Crystal  Symmetry  Functional  Remark  Result
LuCo3B2  P6/mmm, No. 191  r2SCAN  -  cell volume V 62.35 Å³; number of atoms in the cell 6; volume per atom 10.39 Å³
TaMo6  R-3m, No. 166  r2SCAN+D3(BJ)  -  cell volume V (hexagonal axes) 330.0 Å³; number of formula units Z 3
CaTa2O6  Pm-3, No. 200  r2SCAN  -  conventional cell volume 471.2 Å³; number of formula units Z 4
ZnSe2  P63/mmc, No. 194  LDA  -  volume of the conventional unit cell (6 atoms) 116.0 Å³
Nb5W4  P-3m1, No. 164  r2SCAN  -  volume of the conventional unit cell (9 atoms) 152.6 Å³
CdHg4ZnTe6  Cm, No. 8  Stillinger-Weber (force field)  -  unit cell volume 787.3 Å³; number of formula units Z 2
ZnSiBiSb  I212121, No. 24  MACE-MPA-0 (machine-learned potential)  -  unit cell volume 475.5 Å³; number of atoms in the cell 16; volume per atom 29.72 Å³
LaFe2Si2N  Cmmm  MACE-MPA-0 (machine-learned potential)  not the ground state; doubtful  cell volume 168.5 Å³; number of formula units Z 2
CoCrN2  P-4m2, No. 115  r2SCAN  -  cell volume 41.28 Å³; number of formula units Z 1
Pd2Si3  P63/mmc, No. 194  r2SCAN  -  conventional cell volume (Z = 2) 157.4 Å³
PtNi4Al5  P4/mmm, No. 123  r2SCAN  -  conventional cell volume 122.8 Å³; number of formula units Z 1
LaIrGe2Sn  I4mm, No. 107  HSE06  -  unit cell volume (10 atoms) 215.4 Å³
RbSmSe2  R-3m, No. 166  r2SCAN+rVV10  -  unit cell volume (hexagonal axes, Z = 3) 375.7 Å³
VMoO4F2  P-1  r2SCAN+rVV10  -  unit cell volume 192.6 Å³; number of formula units Z 2
Hg3CdSeTe3  Pmm2, No. 25  Stillinger-Weber (force field)  -  cell volume V 258.4 Å³; number of formula units Z 1; volume per atom 32.30 Å³
alpha-NaVO3  C2/c  PBEsol  -  cell volume (40 atoms) 563.6 Å³; volume per atom 14.09 Å³
GaAl2B2Sb5  Imm2, No. 44  r2SCAN  -  unit cell volume (Z = 2) 489.4 Å³
AuSbSn2  P-3m1  PET-OMat-S (machine-learned potential)  -  cell volume 110.4 Å³; number of formula units Z 1
FeCoNi  P3m1  MACE-MPA-0 (machine-learned potential)  -  unit cell volume 33.94 Å³; number of atoms in the cell 3
Ga5Al5C6As2  P3m1, No. 156  MACE-MPA-0 (machine-learned potential)  -  volume of the conventional unit cell 253.4 Å³; number of formula units Z 1; volume per atom 14.08 Å³
InAl2N3  Cm  LDA  -  unit cell volume 281.2 Å³; number of formula units Z 4
TiPt2Au  P4/mmm  r2SCAN  -  unit cell volume (Z = 1) 63.80 Å³
MoAg  Cmmm, No. 65  LAK  -  unit cell volume (Z = 2) 69.55 Å³; volume per atom 17.39 Å³
Ti2SnO6  C222, No. 21  PBE  -  cell volume V (Z = 2) 385.1 Å³
Sc2RhZn  P4/mmm, No. 123  MACE-MPA-0 (machine-learned potential)  -  volume of the unit cell 70.51 Å³; number of atoms in the cell 4
AlZr3Ti2  P4/mmm, No. 123  HSE06  -  unit cell volume (6 atoms) 120.3 Å³
SrMgF4  P21, No. 4  revPBE  -  unit cell volume 1046 Å³; number of formula units Z 12
CaNiPt4  P-6m2, No. 187  r2SCAN  -  volume of the conventional unit cell (6 atoms) 104.3 Å³
Mg2ZrSO3  Cm, No. 8  optPBE-vdW  -  unit-cell volume (14 atoms) 213.4 Å³
TbFe2Al  P-3m1, No. 164  PBE  -  cell volume V 396.5 Å³; number of atoms in the cell 24; volume per atom 16.52 Å³
HfV3  Fm-3m, No. 225  HSE06  -  unit cell volume 242.2 Å³; number of formula units Z 4; volume per atom 15.14 Å³
rock salt HfC  -  PBE  -  unit cell volume 99.83 Å³; number of atoms in the cell 8; volume per atom 12.48 Å³